First-principles data

- trigonal Hf2S3Te in P3m1: PBE+D3(BJ) cell volume V 141.7 Å³, number of formula units Z 1, volume per atom 23.61 Å³
- orthorhombic Si4GeSn3 in Pmm2: GFN1-xTB (tight binding) cell volume V 205.3 Å³, number of atoms in the cell 8
- monoclinic PtTiS4 in P2/m: r²SCAN+rVV10 cell volume V 115.7 Å³, number of formula units Z 1
- rock-salt NaF in Fm-3m: SevenNet-l3i5 (machine-learned potential) cell volume V 103.7 Å³, number of atoms in the cell 8
- hexagonal TiO2 in P63/mmc: DFT (r2SCAN) cell volume V (12 atoms) 292.2 Å³
- trigonal Si3Ge5 in P3m1: PET-OMat-S (machine-learned potential) cell volume V 179.3 Å³, number of atoms in the cell 8
- orthorhombic ZnK2Se2 in Ibam: r²SCAN+rVV10 cell volume V 574.2 Å³, number of formula units Z 4, volume per atom 28.71 Å³
- tetragonal InAu2O4 in I41/a: SevenNet-0 (machine-learned potential) cell volume V 356.6 Å³, number of formula units Z 4, volume per atom 12.74 Å³